| compound | symmetry | functional | result |
|---|---|---|---|
| Ce2Ni3Zn14 | R-3m | DFT-r2SCAN | unit-cell volume (hexagonal axes) 865.8 Å³; number of formula units Z 3; volume per atom 15.19 Å³ |
| LiIrP | P4/nmm | r²SCAN+rVV10 | unit-cell volume (6 atoms) 89.70 Å³ |
| HfNbCAl | P6$_3$mc, No. 186 | MACE-MPA-0 (machine-learned potential) | conventional cell volume 126.2 Å³; number of formula units Z 2 |
| NaPtPS4 | I4/mcm | DFT-PBEsol | cell volume V (Z = 4) 647.1 Å³ |
| Ba2GeTe3 | P-3m1 | PET-OMat-S (machine-learned potential) | unit cell volume (6 atoms) 231.1 Å³ |
| NiAl5O6(OH)6 | Pmc21 | r²SCAN+U | cell volume V (48 atoms) 356.2 Å³ |
| ordered Sn$_{0.125}$Si$_{0.875}$ | P-43m, No. 215 | DFT-r2SCAN | unit-cell volume (8 atoms) 173.5 Å³ |
| Pt$_2$AuAg | P2/m, No. 10 | DFT-PBEsol | volume of the unit cell (Z = 1) 62.94 Å³ |
| La$_2$NiPdMn$_2$Ge$_4$ | C222, No. 21 | DFT-r2SCAN | cell volume 379.3 Å³; number of atoms in the cell 20 |
| Ag$_2$C$_2$N$_2$SeS | Pm, No. 6 | PET-MAD-S 1.6 (machine-learned potential) | unit cell volume 194.7 Å³; number of atoms in the cell 8 |
| Au$_2$TiTe$_6$ | P-3m1, No. 164 | r²SCAN+D4 | unit cell volume 246.3 Å³; number of formula units Z 1 |
| KEuGeS$_4$ | P2$_1$, No. 4 | r²SCAN+D4 | cell volume 362.5 Å³; number of formula units Z 2 |
| CuAuSn8 | C222 | DFT-r2SCAN | volume of the unit cell (20 atoms) 494.6 Å³ |
| BeSi2CN2 | I-4m2 | r²SCAN+rVV10 | unit-cell volume 107.0 Å³; number of formula units Z 2 |
| HfNbN2 | P4/mmm | r²SCAN+rVV10 | conventional cell volume 44.40 Å³; number of formula units Z 1 |
| rock-salt gallium telluride | - | optB88-vdW | cell volume 209.1 Å³; number of formula units Z 4 |